First-principles data

compound	symmetry	functional	remark	result
YLiGa	C2/m	PBEsol	doubtful: two programs disagree under PBEsol	volume of the unit cell (12 atoms) 241.3 Å³
tetragonal LaAg2Al2	I4/mmm	MACE-MPA-0 (machine-learned potential)	-	volume of the unit cell 218.7 Å³; number of atoms in the cell 10
cubic Ta4Fe4BiSb3	P-43m	rSCAN	-	volume of the unit cell (12 atoms) 209.9 Å³
tetragonal Cs2ClBr	P4/mmm	r2SCAN	-	volume of the unit cell 152.3 Å³; number of atoms in the cell 4; volume per atom 38.06 Å³